Simulation summary

F8 Mo1 Na1 Pb2 (P2/m, no. 10) / r²SCAN+U / magnetization M: 0.00 μ_B/atom
Co₂O₃ (cobaltic oxide) (C2/m, no. 12) / r²SCAN / magnetization M: 0.00 μ_B/atom
Co3 Ni1 Pd2 Pt2 (I4̄m2, no. 119), -0.75% biaxial strain in the (100) plane / r²SCAN / magnetization M: 1.10 μ_B/atom
Co2 Pt3 Ti4 (P3̄m1, no. 164) / r²SCAN / magnetization M: 0.41 μ_B/atom
Mn1 S3 Y1 (Pnma, no. 62) / r²SCAN / magnetization M: 0.80 μ_B/atom
alpha-nickel(II) sulfide (P6₃/mmc, no. 194) / r²SCAN / magnetization M: 0.00 μ_B/atom
Au1 I8 Mn2 (C2/m, no. 12) / r²SCAN+U+rVV10 / magnetization M: 0.82 μ_B/atom
Cs1 Li2 Sb1 (R3̄m, no. 166) / r²SCAN+rVV10 / magnetization M: 0.00 μ_B/atom
F1 Rh1 Se1 (P6₃mc, no. 186) / r²SCAN / magnetization M: 0.00 μ_B/atom
Ca1 Ge2 Mn2 Sc1 (P3̄m1, no. 164), spins parallel / BEEF-vdW / magnetization M: 1.03 μ_B/atom
Ba5 Ga3 (I4/mcm, no. 140) / r²SCAN / magnetization M: 0.10 μ_B/atom
Bi1 Nb2 Ti6 (P2₁/m, no. 11) / r²SCAN / magnetization M: 0.00 μ_B/atom
NbW4TiC6 (P-6m2) / HSE / magnetization M: 0.07 μ_B/atom
Cs1 Gd1 Mg1 Te3 (Cmcm, no. 63) / r²SCAN+rVV10 / magnetization M: 0.00 μ_B/atom
Na1 S2 Tl1 (Pna2₁, no. 33) / r²SCANh / magnetization M: 0.00 μ_B/atom
dolomite-type barium titanium borate (R3̄, no. 148) / r²SCAN / magnetization M: 0.00 μ_B/atom
Au2 Ce1 Cl6 (C2/c, no. 15) / r²SCAN+rVV10 / magnetization M: 0.01 μ_B/atom
Ge2 S5 Sn1 (I4₁md, no. 109) / r²SCAN+rVV10 / magnetization M: 0.00 μ_B/atom
Al8 Fe4 Np1 (I4/mmm, no. 139) / r²SCAN / magnetization M: 0.28 μ_B/atom
Mn4 Sc1 Ti1 (F4̄3m, no. 216), -3% biaxial strain in the (111) plane, other dimensions held / GGA-PBEsol / magnetization M: 0.20 μ_B/atom
As1 Sb1 Sn3 (P3̄m1, no. 164) / r²SCAN+rVV10 / magnetization M: 0.00 μ_B/atom
Eu1 Mo1 O6 Ra2 (Fm3̄m, no. 225) / r²SCAN / magnetization M: 0.70 μ_B/atom
1T-tin diselenide (P3̄m1, no. 164) / HSE06+D3 / magnetization M: 0.00 μ_B/atom
Ca8 Ga12 O27 (R3m, no. 160) / HSE / magnetization M: 0.00 μ_B/atom
Cr1 O7 Si1 Te1 (P1, no. 1) / r²SCAN+rVV10 / magnetization M: 0.00 μ_B/atom
Co1 Ni2 Y3 (P4/mmm, no. 123) / HSE / magnetization M: 0.26 μ_B/atom
S1 Sb4 Se2 (R3̄m, no. 166) / r²SCAN+D4 / magnetization M: 0.00 μ_B/atom
Ni7 Ta1 (Fm3̄m, no. 225) / r²SCAN-L (remark: doubtful) / magnetization M: 0.24 μ_B/atom
TaNiB2 (Cmcm) / r²SCAN (remark: the magnetic order is undecided) / magnetization M: 0.00 μ_B/atom
LiCo2TeO6 (P1) / r²SCAN+U / magnetization M: 0.10 μ_B/atom
VCrRh2 (I4/mmm) / r²SCAN / magnetization M: 0.00 μ_B/atom
Ba2NiThO6 (P63/mmc) / r²SCAN / magnetization M: 0.00 μ_B/atom